First-principles data

Compound & Space group & Case & Theory & Result & experiment \\
\hline
SnMn$_{3}$As & P$\bar{4}$m2 & - & DFT (PBEsol) & density 6.423 g/cm³; mean nearest-neighbour distance 2.457 angstrom; length of lattice vector a 4.208 angstrom; lattice parameter c 5.234 angstrom; mean distance d$_{avg}$ of the 8 nearest atoms from the Sn site 2.802 angstrom & - \\
CoBaN & Pnma & - & DFT (r2SCAN) & density 5.84 g/cm³; energy relative to competing phases 30 meV/atom; E$_{coh}$ 4.37 eV/atom & - \\
Ni$_{2}$Hf$_{2}$Si$_{3}$ & Cmcm & - & DFT (r2SCAN) & density 9.26 g/cm³; energy relative to competing phases 52 meV/atom; E$_{coh}$ 5.91 eV/atom; DOS(E$_{F}$) 0.36 per eV per atom & - \\
PtCs & P6$_{3}$/mmc & - & DFT (r2SCAN) & density 7.40 g/cm³; energy relative to competing phases 130 meV/atom; E$_{coh}$ 3.27 eV/atom; DOS(E$_{F}$) 0.48 per eV per atom & - \\
Si$_{0.7}$Al$_{0.23}$Ti$_{0.07}$O$_{1.89}$ glass & - & - & a learned potential & density 2.313 g/cm³; atomic number density 67.683 atoms/nm³; mean cationic coordination number 4.057 & - \\
Ga$_{3}$AgMg$_{6}$ & P$\bar{1}$ & treated as non-magnetic & DFT (r2SCAN) & density 4.02 g/cm³; E$_{coh}$ 2.29 eV/atom; DOS(E$_{F}$) 0.312 per eV per atom & - \\
RuCo$_{2}$Sb$_{4}$ & C2/m & - & r2SCAN+rVV10 & density 9.15 g/cm³; energy relative to competing phases 144 meV/atom; E$_{coh}$ 4.02 eV/atom; DOS(E$_{F}$) 0.34 per eV per atom & - \\
CaMgGa3 & I-4m2 & - & DFT (r2SCAN) & density 4.408 g/cm³; mean nearest-neighbour distance 2.702 angstrom; length of lattice vector a 4.255 angstrom; lattice parameter c 11.38 angstrom; mean distance d$_{avg}$ of the 4 nearest atoms from the Mg site 2.672 angstrom & - \\
Pd$_{2}$Sc$_{5}$ & Cccm & - & DFT (r2SCAN) & density 4.99 g/cm³; energy relative to competing phases 40 meV/atom; E$_{coh}$ 4.58 eV/atom; DOS(E$_{F}$) 0.79 per eV per atom & - \\
Ga$_{2}$PtSrGe & Imm2 & - & DFT (r2SCAN) & density 8.22 g/cm³ & - \\
Ti8C4N3 & C2/m & - & DFT (PBEsol) & density 5.12 g/cm³; energy relative to competing phases 30 meV/atom; DOS(E$_{F}$) 0.31 per eV per atom & - \\
YFeO3 & R3c & - & DFT (r2SCAN) & density 5.51 g/cm³; energy relative to competing phases 47 meV/atom; E$_{coh}$ 6.23 eV/atom & YFeO3 (perovskite, Pnma): density 5.667 g/cm³ (from unit-cell volume) \\